DFT results

r2SCAN predicts that TaRuCu2 [I4/mmm] has a real part of the dielectric constant at a wavelength of 633 nm of 15 and an optical dielectric constant (imaginary part, 633 nm) of 29. r2SCAN+rVV10 gives GeVTe3 [R-3, #148] a magnetization M of 0.4 Bohr magnetons per atom. r2SCAN+U shifted to the HSE06 gap predicts that nickelic sulfate (Ni2(SO4)3) [R-3, #148] has a n(E ⊥ c) at 589 nm of 0.24 and a refractive index along the c axis at 589 nm of 0.17. r2SCAN gives Hf4AuC2Sb [P-6m2] (remark: metallic, and in good metals electrons carry most of the heat) a longitudinal sound velocity of 4.32 km s⁻¹, a transverse elastic wave velocity v_t of 2.18 km s⁻¹, an average sound velocity of 2.45 km s⁻¹, a Debye temperature of 284 K and a lower limit of lattice thermal conductivity of 0.74 W/m·K. r2SCAN+rVV10 predicts that C17H15NO4S [P-1, #2] has an E_hull of 228 meV atom⁻¹, a cohesive energy E_c of 5.07 eV atom⁻¹ and a crystal density of 1.56 g cm⁻³. r2SCAN gives Sc2ZnGeO6 [R3, #146] an elastic modulus c11 of 306 GPa, an elastic modulus c12 of 152 GPa, an elastic modulus c13 of 79.3 GPa, an elastic modulus c33 of 204 GPa, an elastic modulus c44 of 62.0 GPa and an elastic modulus c14 of 17.7 GPa. r2SCAN+U predicts that VInNa2F8 [Cmmm, #65] has a saturation magnetisation μ_0M_s of 0.14 T. r2SCAN+rVV10 predicts that C22H27Cl2NSn [C2, #5] has a number of electrons in occupied 2p states per N atom of 2.3, a nitrogen 2p band centre (filled states only, valence band top at zero) of -5.97 eV, a number of electrons in occupied 1s states per H atom of 0.7, a hydrogen 1s band centre (filled states only, valence band top at zero) of -5.05 eV, a number of electrons in occupied 5s states per Sn atom of 1.1 and a tin 5s band centre (filled states only, valence band top at zero) of -6.28 eV. r2SCAN gives Mn5SiC [Cmcm, #63] an unscreened free-carrier plasma energy ħω_p of 1.86 eV, a lowest bare plasma energy over all polarisations of 1.54 eV, a solar absorptivity of the opaque material of 45 %, a light transmittance τ_v of a 10 nm layer of 22 % and a ⟨ε_2^inter⟩ (800–2500 nm) of 37. r2SCAN+rVV10 predicts that Hf(0001) on K-ended KMgF3(001) (cubic perovskite structure) has an interface spacing of 2.66 Å. r2SCAN gives Ba3MgRu2O9 [P63/mmc] a dω/dP of the highest-frequency phonon of 6.8 cm-1/GPa, a Grüneisen parameter γ_i of the highest-wavenumber mode of 1.04, a min. Grüneisen γ (modes ≥ 50 cm-1) of -0.42 and a K_0 of 118 GPa. r2SCAN predicts that In2Au8Pd [C2/m, #12] has a volume-normalised absorption cross-section of a small spherical particle in water over 400–700 nm of 23 μm²/μm³ and a volume-normalised absorption cross-section of a small spherical particle in water over 700–1350 nm of 2.8 μm²/μm³.